DFT results

Q: What does BEEF-vdW give for Pd2Zn3 (P-3m1)?
A: The unit-cell volume (Z = 1) is 85.00 Å³.